* rhombohedral magnesium tantalum nitride (Mg5Ta3N8) in R-3m, No. 166: r²SCAN shear modulus G 157 GPa, modulus of elasticity 378 GPa